{"compound": "Li2Mg2AlGaO6", "space_group": "C2", "method": "PBEsol", "cell volume V [Å³]": 206.7, "number of formula units Z": 2}
{"compound": "BaCuZn₂", "space_group": "R3m, rhombohedral", "method": "rSCAN", "cell volume V (hexagonal axes) [Å³]": 283.1, "number of formula units Z": 3}
{"compound": "AlGa₃Ge₄Pt₄", "space_group": "P4̄3m, cubic", "method": "AM05", "cell volume V [Å³]": 209.6, "number of formula units Z": 1}
{"compound": "chalcostibite CuSbS2", "space_group": "Pnma", "method": "HSE06", "cell volume V (16 atoms) [Å³]": 335.3}
{"compound": "IrRu", "space_group": "Pm3̄m, cubic", "method": "MACE-MPA-0 (machine-learned potential)", "cell volume V (2 atoms) [Å³]": 29.84}
{"compound": "AgSbTe₂", "space_group": "Amm2, orthorhombic", "method": "PET-MAD-S 1.6 (machine-learned potential)", "cell volume V (8 atoms) [Å³]": 222.8}
{"compound": "LuCo3CuB", "space_group": "P6/mmm", "method": "r²SCAN", "cell volume V (12 atoms) [Å³]": 145.3}
{"compound": "Br₂CuNa", "space_group": "P4/mmm, tetragonal", "method": "WC", "cell volume V [Å³]": 85.28, "number of formula units Z": 1, "volume per atom [Å³]": 21.32}